r²SCAN and r²SCAN+rVV10 predicts that As$_2$Se$_2$S (space group R3m) (remark: has imaginary modes) has an ε$_{inf}$ of 24.6, an index of refraction (n) of 4.96, a birefringence magnitude of 1.923, a sub-gap reflectivity R of 0.441, an α$_e$ of 23.5 Å³ per formula unit and a largest ω$_{LO}$ among the polar modes of 300 cm^-1. Measurements on As2Se2S (amorphous) find a refractive index of 2.7 (at 1550 nm).
r²SCAN+SOC predicts that positive charge carriers (holes) in Al$_2$GeSe (space group I-42d) has a S (300 K, doping 1e+18 cm⁻³) of 622 uV/K, a S (300 K, doping 1e+19 cm⁻³) of 425 uV/K, a S (300 K, doping 1e+20 cm⁻³) of 236 uV/K and a S (300 K, doping 1e+21 cm⁻³) of 81 uV/K.